Computed values

Crystal, Symmetry, Functional, Result
YCuMg5, "P4/mmm, tetragonal", r2SCAN-L, conventional cell volume (7 atoms) 157.0 Å³; volume per atom 22.43 Å³
Ir2CuAl, P4mm, PBEsol, conventional cell volume (Z = 1) 52.49 Å³
SrAu2Sn2, "P4/nmm, tetragonal", r2SCAN, conventional cell volume 251.9 Å³; number of formula units Z 2
LaCuZn3, "P63/mmc, hexagonal", r2SCAN, conventional cell volume 186.3 Å³; number of atoms in the cell 10; volume per atom 18.63 Å³
Tl4Al4P4SbAs3, P3m1, r2SCAN, conventional cell volume 411.3 Å³; number of formula units Z 1
GaAl3BN5, "R3m, rhombohedral", HSE06, "conventional cell volume (hexagonal axes, 30 atoms) 290.9 Å³"
YCo4B4, P42/nmc, r2SCAN, conventional cell volume (Z = 2) 172.8 Å³; volume per atom 9.600 Å³
C3O2, Cmc21, r2SCAN+rVV10, conventional cell volume (Z = 4) 208.6 Å³
NbV6Ge4As2, "P6/mmm, hexagonal", r2SCAN, conventional cell volume (Z = 1) 192.5 Å³; volume per atom 14.81 Å³
WSiAs, "P4/nmm, tetragonal", PBE, conventional cell volume (6 atoms) 93.75 Å³; volume per atom 15.62 Å³
Nb2O5, "Pbam, orthorhombic", MACE-MPA-0 (machine-learned potential), conventional cell volume (14 atoms) 248.1 Å³
Co3Pd, "Imm2, orthorhombic", MEAM (force field), conventional cell volume (8 atoms) 99.07 Å³
Ca2Rh3GaGe4, "P-4m2, tetragonal", r2SCAN, conventional cell volume (10 atoms) 181.9 Å³
SiGe, "P3m1, trigonal", PBEsol, conventional cell volume 171.4 Å³; number of formula units Z 4; volume per atom 21.42 Å³
CdSnS2, "P4mm, tetragonal", rev-vdW-DF2, conventional cell volume (4 atoms) 97.73 Å³
Li3ScTiV3Co5Ge5, Cm, r2SCAN+rVV10, conventional cell volume (36 atoms) 455.4 Å³